With PBEsol, we obtain for layered LiCrO2 (remark: other calculations of this phase find no net moment) a total magnetic moment of 3.0 μB/formula unit.

With r2SCAN, we obtain for SiAs4O12 (P21/c, monoclinic) a total magnetic moment of 0.00 μB/formula unit.

Calculations on Rb2CrHf2O6 (C2/m, monoclinic) with r2SCAN (remark: the magnetic order is undecided) yield a total magnetic moment of 4.00 μB/formula unit.

Calculations on tetragonal Ni12P5 with PBE yield a total magnetic moment of 0.00 μB/formula unit.